DFT results

At the PET-OMAD-S (machine-learned potential) level, Al₃B₃GaInN₈ (Pm) shows a unit-cell volume of 147.9 Å³, a number of formula units Z of 1 and a volume per atom of 9.242 Å³.